Formula	Symmetry	Method	Result
Mg2FeNb2O8	C2/c	r2SCAN+U	energy above the convex hull 10 meV/atom; volumetric mass density 4.76 g cm⁻³
BaNi2P2	I4/mmm	r²SCAN	plasma energy ħω_p along a 5.7 eV; plasma energy along the c axis 3.1 eV
Ru₂Sn₇Y₃	No. 65	r²SCAN	volume 24 Å^3/atom
Cl₈CoFe₂K	No. 1	r2SCAN+U+rVV10 shifted to the HSE06 gap	calculated absorption onset relative to the band gap 0.15 eV; direct absorption edge (α = 10 μm⁻¹) 3.03 eV; absorption coefficient at 589 nm from direct transitions 0.00 per μm; limiting efficiency of a 0.5-micrometre-thick solar cell based on the direct absorption spectrum 11.5 %
C₈H₆N₄OS	No. 2	r2SCAN+rVV10	energy above the convex hull 350 meV/atom; E_coh 4.98 eV/atom; volumetric mass density 1.62 g cm⁻³
Ca₃Mn₂O₁₂Si₃	No. 88	r2SCAN+U	valence-band separation E_v1 − E_v2 within the VBM spin channel 0.00 eV
Co₄HfZn	No. 216	r²SCAN	mean Bader charge on hafnium atoms 1.58 e; mean Bader charge on cobalt atoms -0.42 e; mean Bader charge on zinc atoms 0.09 e
Rb2RaTa2O7	I4/mmm	r²SCAN	EFG V_zz (Rb) 1.49 ×10²¹ V/m²; EFG asymmetry parameter η at the Rb site 0.00; Rb quadrupolar coupling magnitude 4.80 MHz; position of the highest-frequency peak in the rubidium NQR spectrum 2.40 MHz; EFG V_zz (Ra) 5.93 ×10²¹ V/m²; EFG asymmetry parameter η at the Ra site 0.00